r²SCAN+rVV10 predicts that BaRuAs [P4/nmm] has a λ at the reflectance dip of 560 nm and a R_min at the reflectivity dip of 32 %.